Computed values

## tetragonal NiCu<sub>2</sub>Zn in P4/mmm, #123
GGA-PBEsol results
unit cell volume (4 atoms): 45.57 Å³

## Ag2ZrF7 in C2/c
r2SCAN+rVV10 results
conventional cell volume: 468.0 Å³
number of formula units Z: 4

## cubic perovskite potassium metaniobate
r²SCAN results
unit cell volume (5 atoms): 63.84 Å³
volume per atom: 12.77 Å³

## rhombohedral BiSbSe<sub>2</sub>Te in R3m, #160
revPBE+D3 results
cell volume (hexagonal axes): 443.0 Å³
number of atoms in the cell: 15

## triclinic C<sub>14</sub>H<sub>10</sub>N<sub>4</sub> in P-1, #2
SevenNet-l3i5+D3(BJ) (machine-learned potential) results
unit-cell volume (28 atoms): 255.5 Å³
volume per atom: 9.124 Å³

## tetragonal GeWO<sub>5</sub> in I4mm, #107
GGA-PBE results
unit cell volume (14 atoms): 232.0 Å³

## cubic Ba<sub>2</sub>SrMoO<sub>6</sub> in Fm-3m, #225
HSE results
conventional cell volume: 632.3 Å³
number of atoms in the cell: 40
volume per atom: 15.81 Å³

## cubic Rh<sub>2</sub>TiAl in Fm-3m, #225
GGA-PBEsol results
cell volume V (Z = 4): 221.4 Å³
volume per atom: 13.84 Å³

## hexagonal Ti<sub>2</sub>Ir<sub>2</sub>SiGe in P-6m2, #187
vdW-DF-cx results
conventional cell volume (6 atoms): 87.84 Å³

## TlTiTaSe4 in P3m1
r²SCAN results
unit cell volume (Z = 1): 162.0 Å³

## hexagonal SnMg<sub>2</sub>F<sub>6</sub> in P-62m, #189
DFT-LDA results
unit cell volume: 116.0 Å³
number of formula units Z: 1

## trigonal Na<sub>2</sub>PdC<sub>2</sub> in P-3m1, #164
r²SCAN results
unit cell volume (Z = 1): 89.55 Å³